First-principles data

| formula | symmetry | method | remark | result |
|---|---|---|---|---|
| Cd2TeSe | #156 | r2SCAN + SOC | The undoped crystal's own electrons and holes change the coefficient by 10 μV/K or more up to 10¹⁸ per cm³ at 600 K and up to 10¹⁹ at 900 K, and the second set's often at heavier doping and lower temperature too. Those values, of which some even have their sign reversed, hang on the gap, and on giving electrons and holes the same relaxation time. r2SCAN usually makes a gap too narrow. HSE06 gives these bands a gap of 0.78 eV | σ_a/τ (undoped, 300 K) 0.00019 ×10¹⁸ per Ω m s; σ_a/τ (undoped, 600 K) 0.038 ×10¹⁸ per Ω m s; σ_a/τ (undoped, 900 K) 0.28 ×10¹⁸ per Ω m s; relaxation-time-normalized electrical conductivity of the undoped crystal parallel to the c axis at room temperature 0.00015 ×10¹⁸ per Ω m s; relaxation-time-normalized electrical conductivity of the undoped crystal parallel to the c axis at 600 K 0.032 ×10¹⁸ per Ω m s; relaxation-time-normalized electrical conductivity of the undoped crystal parallel to the c axis at 900 K 0.24 ×10¹⁸ per Ω m s |
| Ge2Sb2Se5 | P-3m1 | HSE06 + SOC | - | undoped electrical conductivity over relaxation time at room temperature 0.00038 ×10¹⁸ per Ω m s; undoped electrical conductivity over relaxation time at 600 K 0.050 ×10¹⁸ per Ω m s; undoped electrical conductivity over relaxation time at 900 K 0.39 ×10¹⁸ per Ω m s |
| CuScZrS4 | #74 | r2SCAN + SOC | The undoped crystal's own electrons and holes change the coefficient by 10 μV/K or more up to 10¹⁹ per cm³ at 300 K, up to 10²⁰ at 600 K and up to 10²⁰ at 900 K, and the second set's often at heavier doping and lower temperature too. Those values, of which some even have their sign reversed, hang on the gap, and on giving electrons and holes the same relaxation time. r2SCAN usually makes a gap too narrow. HSE06 gives these bands a gap of 0.74 eV | σ_a/τ (undoped, 300 K) 0.16 ×10¹⁸ per Ω m s; σ_a/τ (undoped, 600 K) 1.0 ×10¹⁸ per Ω m s; σ_a/τ (undoped, 900 K) 2.7 ×10¹⁸ per Ω m s; σ_b/τ (undoped, 300 K) 0.26 ×10¹⁸ per Ω m s; σ_b/τ (undoped, 600 K) 1.5 ×10¹⁸ per Ω m s; σ_b/τ (undoped, 900 K) 3.6 ×10¹⁸ per Ω m s |
| SrMgSn | Pnma | r2SCAN + SOC | The undoped crystal's own electrons and holes change the coefficient by 10 μV/K or more up to 10¹⁹ per cm³ at 300 K, up to 10²⁰ at 600 K and up to 10²⁰ at 900 K, and the second set's often at heavier doping and lower temperature too. Those values, of which some even have their sign reversed, hang on the overlap, and on giving electrons and holes the same relaxation time. r2SCAN can close a real gap. HSE06 gives these bands no gap | σ_a/τ (undoped, 300 K) 2.4 ×10¹⁸ per Ω m s; σ_a/τ (undoped, 600 K) 4.8 ×10¹⁸ per Ω m s; σ_a/τ (undoped, 900 K) 7.8 ×10¹⁸ per Ω m s; σ_b/τ (undoped, 300 K) 4.5 ×10¹⁸ per Ω m s; σ_b/τ (undoped, 600 K) 8.7 ×10¹⁸ per Ω m s; σ_b/τ (undoped, 900 K) 14 ×10¹⁸ per Ω m s |
| IrBiP | #14 | r2SCAN + SOC | The undoped crystal's own electrons and holes change the coefficient by 10 μV/K or more up to 10¹⁸ per cm³ at 300 K, up to 10¹⁹ at 600 K and up to 10²⁰ at 900 K, and the second set's often at heavier doping and lower temperature too. Those values, of which some even have their sign reversed, hang on the gap, and on giving electrons and holes the same relaxation time. r2SCAN usually makes a gap too narrow. HSE06 gives these bands a gap of 0.44 eV | electrical conductivity per relaxation time σ/τ of the undoped material in its most conductive direction at room temperature 0.048 ×10¹⁸ per Ω m s; electrical conductivity per relaxation time σ/τ of the undoped material in its most conductive direction at 600 K 1.2 ×10¹⁸ per Ω m s; electrical conductivity per relaxation time σ/τ of the undoped material in its most conductive direction at 900 K 4.3 ×10¹⁸ per Ω m s; σ/τ (no doping, second principal direction, T = 300 K) 0.038 ×10¹⁸ per Ω m s; σ/τ (no doping, second principal direction, T = 600 K) 1.1 ×10¹⁸ per Ω m s; σ/τ (no doping, second principal direction, T = 900 K) 4.3 ×10¹⁸ per Ω m s |
| Ba2BiO4 | P1 | HSE06 + SOC | - | undoped electrical conductivity over relaxation time at room temperature 4.8e-05 ×10¹⁸ per Ω m s; undoped electrical conductivity over relaxation time at 600 K 0.037 ×10¹⁸ per Ω m s; undoped electrical conductivity over relaxation time at 900 K 0.41 ×10¹⁸ per Ω m s |
| β-PrZnPO | #166 | r2SCAN + SOC | - | σ_a/τ (undoped, 900 K) 0.0023 ×10¹⁸ per Ω m s; relaxation-time-normalized electrical conductivity of the undoped crystal parallel to the c axis at 900 K 0.00037 ×10¹⁸ per Ω m s |
| Ag2SnTeS2 | #36 | r2SCAN + SOC | The undoped crystal's own electrons and holes change the coefficient by 10 μV/K or more up to 10¹⁸ per cm³ at 600 K and up to 10¹⁹ at 900 K, and the second set's often at heavier doping and lower temperature too. Those values, of which some even have their sign reversed, hang on the gap, and on giving electrons and holes the same relaxation time. r2SCAN usually makes a gap too narrow. HSE06 gives these bands a gap of 1.06 eV | relaxation-time-normalized electrical conductivity of the undoped crystal parallel to the c axis at room temperature 7.2e-05 ×10¹⁸ per Ω m s; relaxation-time-normalized electrical conductivity of the undoped crystal parallel to the c axis at 600 K 0.034 ×10¹⁸ per Ω m s; relaxation-time-normalized electrical conductivity of the undoped crystal parallel to the c axis at 900 K 0.33 ×10¹⁸ per Ω m s |
| In2SnTe4 | #82 | HSE06 + SOC | - | σ_a/τ (undoped, 600 K) 0.012 ×10¹⁸ per Ω m s; σ_a/τ (undoped, 900 K) 0.18 ×10¹⁸ per Ω m s; relaxation-time-normalized electrical conductivity of the undoped crystal parallel to the c axis at 600 K 0.011 ×10¹⁸ per Ω m s; relaxation-time-normalized electrical conductivity of the undoped crystal parallel to the c axis at 900 K 0.16 ×10¹⁸ per Ω m s |
| ScNbCo2Bi2 | #31 | HSE06 + SOC | - | undoped electrical conductivity over relaxation time at 600 K 0.00044 ×10¹⁸ per Ω m s; undoped electrical conductivity over relaxation time at 900 K 0.021 ×10¹⁸ per Ω m s |
| ZnIr2Se4 | Fd-3m | HSE06 + SOC | - | undoped electrical conductivity over relaxation time at 900 K 0.0014 ×10¹⁸ per Ω m s |
| B1 cadmium selenide | - | r2SCAN + SOC | The undoped crystal's own electrons and holes change the coefficient by 10 μV/K or more up to 10²⁰ per cm³ at 300 K, up to 10²¹ at 600 K and up to 10²¹ at 900 K, and the second set's often at heavier doping and lower temperature too. Those values hang on the overlap, and on giving electrons and holes the same relaxation time. r2SCAN can close a real gap. HSE06 gives these bands a gap of 0.27 eV | undoped electrical conductivity over relaxation time at room temperature 5.4 ×10¹⁸ per Ω m s; undoped electrical conductivity over relaxation time at 600 K 14 ×10¹⁸ per Ω m s; undoped electrical conductivity over relaxation time at 900 K 24 ×10¹⁸ per Ω m s |
| BaYCuS3 | #63 | r2SCAN + SOC | - | σ_a/τ (undoped, 900 K) 0.0018 ×10¹⁸ per Ω m s; σ_b/τ (undoped, 900 K) 0.00071 ×10¹⁸ per Ω m s; relaxation-time-normalized electrical conductivity of the undoped crystal parallel to the c axis at 900 K 0.00070 ×10¹⁸ per Ω m s |
| copper zinc tin sulfide | #112 | HSE06 + SOC | - | σ_a/τ (undoped, 900 K) 0.0023 ×10¹⁸ per Ω m s; relaxation-time-normalized electrical conductivity of the undoped crystal parallel to the c axis at 900 K 0.0022 ×10¹⁸ per Ω m s |
| stannite CuZn2InS4 | #121 | r2SCAN + SOC | The undoped crystal's own electrons and holes change the coefficient by 10 μV/K or more up to 10¹⁸ per cm³ at 900 K, and the second set's often at heavier doping and lower temperature too. Those values hang on the gap, and on giving electrons and holes the same relaxation time. r2SCAN usually makes a gap too narrow. HSE06 gives these bands a gap of 2.04 eV | undoped electrical conductivity over relaxation time at 900 K 0.0065 ×10¹⁸ per Ω m s |
| BaGa2Te4 | #66 | HSE06 + SOC | - | σ_a/τ (undoped, 600 K) 0.00041 ×10¹⁸ per Ω m s; σ_a/τ (undoped, 900 K) 0.017 ×10¹⁸ per Ω m s; σ_b/τ (undoped, 600 K) 0.00032 ×10¹⁸ per Ω m s; σ_b/τ (undoped, 900 K) 0.014 ×10¹⁸ per Ω m s; relaxation-time-normalized electrical conductivity of the undoped crystal parallel to the c axis at 600 K 0.00032 ×10¹⁸ per Ω m s; relaxation-time-normalized electrical conductivity of the undoped crystal parallel to the c axis at 900 K 0.013 ×10¹⁸ per Ω m s |
| ZnIn3AsTe4 | #1 | r2SCAN + SOC | The undoped crystal's own electrons and holes change the coefficient by 10 μV/K or more up to 10¹⁸ per cm³ at 900 K, and the second set's often at heavier doping and lower temperature too. Those values hang on the gap, and on giving electrons and holes the same relaxation time. r2SCAN usually makes a gap too narrow. HSE06 gives these bands a gap of 1.20 eV | undoped electrical conductivity over relaxation time at 600 K 0.00038 ×10¹⁸ per Ω m s; undoped electrical conductivity over relaxation time at 900 K 0.014 ×10¹⁸ per Ω m s |
| Bi4In2S9 | P-3c1 | HSE06 + SOC | - | σ_a/τ (undoped, 600 K) 0.00082 ×10¹⁸ per Ω m s; σ_a/τ (undoped, 900 K) 0.024 ×10¹⁸ per Ω m s |
| IrGa3 | P42/mnm | HSE06 + SOC | - | σ_a/τ (undoped, 300 K) 1.8 ×10¹⁸ per Ω m s; σ_a/τ (undoped, 600 K) 3.6 ×10¹⁸ per Ω m s; σ_a/τ (undoped, 900 K) 6.0 ×10¹⁸ per Ω m s; relaxation-time-normalized electrical conductivity of the undoped crystal parallel to the c axis at room temperature 3.4 ×10¹⁸ per Ω m s; relaxation-time-normalized electrical conductivity of the undoped crystal parallel to the c axis at 600 K 7.5 ×10¹⁸ per Ω m s; relaxation-time-normalized electrical conductivity of the undoped crystal parallel to the c axis at 900 K 13 ×10¹⁸ per Ω m s |
| Ba5P4 | #64 | HSE06 + SOC | - | undoped electrical conductivity over relaxation time at 900 K 0.0010 ×10¹⁸ per Ω m s |
| Li3PrBi2 | P-3m1 | HSE | - | undoped electrical conductivity over relaxation time at room temperature 3.1 ×10¹⁸ per Ω m s; undoped electrical conductivity over relaxation time at 600 K 6.3 ×10¹⁸ per Ω m s; undoped electrical conductivity over relaxation time at 900 K 11 ×10¹⁸ per Ω m s |
| bismuth telluride chloride | #186 | r2SCAN + SOC | The undoped crystal's own electrons and holes change the coefficient by 10 μV/K or more up to 10¹⁸ per cm³ at 600 K and up to 10¹⁹ at 900 K, and the second set's often at heavier doping and lower temperature too. Those values, of which some even have their sign reversed, hang on the gap, and on giving electrons and holes the same relaxation time. r2SCAN usually makes a gap too narrow. HSE06 gives these bands a gap of 0.78 eV | undoped electrical conductivity over relaxation time at room temperature 9.7e-06 ×10¹⁸ per Ω m s; undoped electrical conductivity over relaxation time at 600 K 0.0087 ×10¹⁸ per Ω m s; undoped electrical conductivity over relaxation time at 900 K 0.11 ×10¹⁸ per Ω m s |
| Sb2S3 | P21/c | r2SCAN + SOC | - | electrical conductivity per relaxation time σ/τ of the undoped material in its most conductive direction at 900 K 0.00022 ×10¹⁸ per Ω m s; σ/τ (no doping, second principal direction, T = 900 K) 0.00012 ×10¹⁸ per Ω m s; electrical conductivity divided by relaxation time (undoped, third-best conducting axis, 900 K) 0.00011 ×10¹⁸ per Ω m s |
| CdAlSbTe | #160 | r2SCAN + SOC | - | σ_a/τ (undoped, 900 K) 0.0014 ×10¹⁸ per Ω m s; relaxation-time-normalized electrical conductivity of the undoped crystal parallel to the c axis at 900 K 0.00085 ×10¹⁸ per Ω m s |
| MoAlB MAB phase | - | HSE06 + SOC | - | undoped electrical conductivity over relaxation time at room temperature 200 ×10¹⁸ per Ω m s; undoped electrical conductivity over relaxation time at 600 K 200 ×10¹⁸ per Ω m s; undoped electrical conductivity over relaxation time at 900 K 200 ×10¹⁸ per Ω m s |
| SnTeSe4 | C2/m | HSE06 + SOC | - | electrical conductivity divided by relaxation time (undoped, third-best conducting axis, 300 K) 0.00016 ×10¹⁸ per Ω m s; electrical conductivity divided by relaxation time (undoped, third-best conducting axis, 600 K) 0.046 ×10¹⁸ per Ω m s; electrical conductivity divided by relaxation time (undoped, third-best conducting axis, 900 K) 0.39 ×10¹⁸ per Ω m s |
| PbSe | P63mc | HSE06 + SOC | - | undoped electrical conductivity over relaxation time at room temperature 0.28 ×10¹⁸ per Ω m s; undoped electrical conductivity over relaxation time at 600 K 1.7 ×10¹⁸ per Ω m s; undoped electrical conductivity over relaxation time at 900 K 4.3 ×10¹⁸ per Ω m s |
| Ba2Zn3As2O2 | #139 | HSE06 + SOC | - | σ_a/τ (undoped, 600 K) 0.00055 ×10¹⁸ per Ω m s; σ_a/τ (undoped, 900 K) 0.024 ×10¹⁸ per Ω m s; relaxation-time-normalized electrical conductivity of the undoped crystal parallel to the c axis at 600 K 6.9e-05 ×10¹⁸ per Ω m s; relaxation-time-normalized electrical conductivity of the undoped crystal parallel to the c axis at 900 K 0.0032 ×10¹⁸ per Ω m s |
| bismuth(III) selenide | #11 | r2SCAN + SOC | The undoped crystal's own electrons and holes change the coefficient by 10 μV/K or more up to 10¹⁹ per cm³ at 600 K and up to 10²⁰ at 900 K, and the second set's often at heavier doping and lower temperature too. Those values, of which some even have their sign reversed, hang on the gap, and on giving electrons and holes the same relaxation time. r2SCAN usually makes a gap too narrow. HSE06 gives these bands a gap of 0.62 eV | electrical conductivity divided by relaxation time (undoped, third-best conducting axis, 300 K) 0.00016 ×10¹⁸ per Ω m s; electrical conductivity divided by relaxation time (undoped, third-best conducting axis, 600 K) 0.037 ×10¹⁸ per Ω m s; electrical conductivity divided by relaxation time (undoped, third-best conducting axis, 900 K) 0.29 ×10¹⁸ per Ω m s |
| silver bismuth disulfide | #166 | HSE06 + SOC | - | undoped electrical conductivity over relaxation time at 600 K 0.021 ×10¹⁸ per Ω m s; undoped electrical conductivity over relaxation time at 900 K 0.34 ×10¹⁸ per Ω m s |
| Bi4As2S3 | P-3m1 | HSE06 + SOC | - | undoped electrical conductivity over relaxation time at room temperature 0.42 ×10¹⁸ per Ω m s; undoped electrical conductivity over relaxation time at 600 K 2.2 ×10¹⁸ per Ω m s; undoped electrical conductivity over relaxation time at 900 K 4.7 ×10¹⁸ per Ω m s |
| Sc2SiS | R-3m | r2SCAN + SOC | The undoped crystal's own electrons and holes change the coefficient by 10 μV/K or more up to 10²¹ per cm³ at 300 K, up to 10²¹ at 600 K and up to 10²¹ at 900 K, and the second set's often at heavier doping and lower temperature too. Those values, of which some even have their sign reversed, hang on the overlap, and on giving electrons and holes the same relaxation time. r2SCAN can close a real gap. HSE06 gives these bands no gap | σ_a/τ (undoped, 300 K) 220 ×10¹⁸ per Ω m s; σ_a/τ (undoped, 600 K) 220 ×10¹⁸ per Ω m s; σ_a/τ (undoped, 900 K) 230 ×10¹⁸ per Ω m s; relaxation-time-normalized electrical conductivity of the undoped crystal parallel to the c axis at room temperature 130 ×10¹⁸ per Ω m s; relaxation-time-normalized electrical conductivity of the undoped crystal parallel to the c axis at 600 K 130 ×10¹⁸ per Ω m s; relaxation-time-normalized electrical conductivity of the undoped crystal parallel to the c axis at 900 K 130 ×10¹⁸ per Ω m s |